Crystal  Space group  Functional  Incompressibility [GPa]
ordered Hf0.5Zr0.5RhSb  R3m  DFT (r2SCAN)  151
ordered Sr0.2Ca0.8Te  I4/mmm  r²SCAN+rVV10  40
Zr2Pt2Au  P4/mbm  DFT (r2SCAN)  171
LaGaC  C2/m  DFT (r2SCAN)  76
LaAgSi  P6_3mc  DFT (r2SCAN)  80
ZnMnTiS4  Imma  DFT (r2SCAN)  80
AlTa3O9  C2/c  DFT (r2SCAN)  54
La4PtTe3  Cmmm  DFT (r2SCAN)  55